DFT results

Compound  Symmetry  Theory  Remark  Energy of the lowest plasmon for the best-conducting or the mean polarisation [eV]
Zr3C2Cl2  R-3m  r2SCAN, for the best-conducting or the mean polarisation  above a zero of ε1 at 1.77 eV that is too damped to count  11.38
ScReAl  Imma  r2SCAN, for the best-conducting or the mean polarisation  above a zero of ε1 at 1.50 eV that is too damped to count  18.71
half-Heusler MnPtSb  -  r2SCAN, for the best-conducting or the mean polarisation  -  1.62
PaPt2Al  Fm-3m  r2SCAN, for the best-conducting or the mean polarisation  above a zero of ε1 at 2.89 eV that is too damped to count  14.32